AsS2 (C2/m) | optB86b-vdW | conventional cell volume 510.7 Å³ | number of formula units Z 8